Formula & Space group & Method & Undoped Seebeck coefficient with scattering by density of states (900 K) [μV/K] \\
\hline
NaZnP & P4/nmm & HSE06 + spin-orbit coupling & -859 \\